DFT results

| Crystal | Symmetry | Method | Conventional cell volume [Å³] | Number of formula units Z |
|---|---|---|---|---|
| rock-salt potassium hydride | - | r2SCAN+rVV10 | 177.0 | 4 |
| Ca₃Cr₂Si₄O₁₄ | C2/c | r²SCAN | 1062 | 4 |